Compound; Method; Remark; Result
In2O3 (110) (Ia-3)/HfO2 (110) (Pca2_1) stack; r2SCAN+rVV10; -; "separation work 3.12 J m⁻²; shortest interfacial contact distance 2.06 angstrom; dipole potential step across the interface -0.22 eV"
Pm-3m NbIr3(100) on Im-3m Fe(100); r2SCAN+rVV10; -; "separation work 6.25 J m⁻²; shortest interfacial contact distance 2.57 angstrom; Φ(NbIr3) − Φ(Fe) 1.30 eV"
Pt6Si5 (001) (P2_1/m)/WB (001) (I4_1/amd) stack; r2SCAN+rVV10; -; "separation work 3.48 J m⁻²; shortest interfacial contact distance 2.08 angstrom; Φ(Pt6Si5) − Φ(WB) 0.505 eV"
Sr2ZnN2 (001) (I4/mmm)/WO3 (001) (P4/nmm) stack; r2SCAN+rVV10; -; "separation work 1.11 J m⁻²; shortest interfacial contact distance 2.54 angstrom; dipole potential step across the interface -4.68 eV"
P63/mmc La(0001) on I41/amd Mo2N(101); r2SCAN+rVV10; -; "separation work 3.27 J m⁻²; shortest interfacial contact distance 2.34 angstrom; Φ(La) − Φ(Mo2N) -0.62 eV"
ZrSe3 (001) (P2_1/m)/Ge (100) (Fd-3m) stack; r2SCAN+rVV10; -; "separation work 0.633 J m⁻²; shortest interfacial contact distance 2.43 angstrom; dipole potential step across the interface 0.575 eV"
CaZnF4 (112) (I4_1/a)/TeO2 (110) (P4_12_12) stack; r2SCAN+rVV10; -; "separation work 0.62 J m⁻²; shortest interfacial contact distance 1.94 angstrom; dipole potential step across the interface 1.46 eV"
F-43m ZnSe(110) on Fd-3m La2Zr2O7(110); r2SCAN+rVV10; -; "separation work 0.71 J m⁻²; shortest interfacial contact distance 1.96 angstrom; dipole potential step across the interface 1.59 eV"
NiB (010) (Cmcm)/Ca2SnO4 (111) (Pbam) stack; r2SCAN+rVV10; this method failed a lab check: work of separation; separation work 1.04 J m⁻²
Pn-3m Ag2O(100) on P42/mnm TiO2(100); r2SCAN+rVV10; -; "separation work 1.38 J m⁻²; shortest interfacial contact distance 1.81 angstrom; dipole potential step across the interface -1.86 eV"
BaHI (001) (P4/nmm)/CuGaSe2 (110) (I-42d) stack; r2SCAN+rVV10; -; "separation work 0.165 J m⁻²; shortest interfacial contact distance 3.61 angstrom; dipole potential step across the interface -0.0407 eV"
Fm-3m Al(100) on Pnnm RuSb2(010), fit 4; r2SCAN+rVV10; this method failed a lab check: work of separation; separation work 1.53 J m⁻²
Pb(111) on HfSi2(101) (C49 structure); r2SCAN+rVV10; -; "ideal work of separation (W_sep) 1.25 J m⁻²; work of adhesion (capped at twice the metal surface energy) 0.93 J m⁻²; Young's contact angle 0 deg; interface distance d_int 2.23 angstrom"
P-4m2 InGaSb2(100) [zincblende (110)] on Pnma LaFeO3(100); r2SCAN+rVV10; -; "separation work 0.80 J m⁻²; shortest interfacial contact distance 1.91 angstrom; dipole potential step across the interface 0.64 eV"
K(110) on CoSi2(110) (fluorite structure); r2SCAN+rVV10; -; "ideal work of separation (W_sep) 1.23 J m⁻²; work of adhesion (capped at twice the metal surface energy) 0.26 J m⁻²; Young's contact angle 0 deg; interface distance d_int 2.63 angstrom"
LuNiSb (110) (F-43m)/HfO2 (110) (Fm-3m) stack; r2SCAN+rVV10; -; "separation work 2.08 J m⁻²; shortest interfacial contact distance 2.07 angstrom; dipole potential step across the interface 1.75 eV"
NaTaO3 (120) with a Ru (0001) overlayer; r2SCAN+rVV10; this method failed a lab check: a work of adhesion's change between two substrates; "ideal work of separation (W_sep) 1.23 J m⁻²; work of adhesion (capped at twice the metal surface energy) 1.23 J m⁻²; Young's contact angle 128 deg"
La2O2S (01-11) (P-3m1)/NaCl (100) (Fm-3m) stack; r2SCAN+rVV10; -; "separation work 0.643 J m⁻²; shortest interfacial contact distance 2.34 angstrom; dipole potential step across the interface 0.294 eV"
Ru (0001) (P6_3/mmc)/InP (110) (F-43m) stack, lattice match 4; r2SCAN+rVV10; this method failed a lab check: work of separation; separation work 2.87 J m⁻²
Fm-3m MgO(100) on I-42m Cu2CdSnTe4(001); r2SCAN+rVV10; -; "separation work 0.40 J m⁻²; shortest interfacial contact distance 2.03 angstrom; dipole potential step across the interface -0.79 eV"
P63/mmc Dy(10-10) on Pnma NiSi(001); r2SCAN+rVV10; -; "separation work 3.51 J m⁻²; shortest interfacial contact distance 2.68 angstrom; Φ(Dy) − Φ(NiSi) -1.16 eV"
P63/mcm Y5Si3(10-10) on P42/nmc HfO2(100); r2SCAN+rVV10; this method failed a lab check: work of separation; separation work 2.57 J m⁻²
Co2MnSi (111) (Fm-3m)/Ru (0001) (P6_3/mmc) stack; r2SCAN+rVV10; -; "separation work 4.65 J m⁻²; shortest interfacial contact distance 2.21 angstrom; Φ(Co2MnSi) − Φ(Ru) 0.22 eV"
PtSe2 (0001) (P-3m1)/NiSb (10-10) (P6_3/mmc) stack; r2SCAN+rVV10; -; "separation work 0.36 J m⁻²; shortest interfacial contact distance 2.92 angstrom; Φ(PtSe2) − Φ(NiSb) 0.20 eV"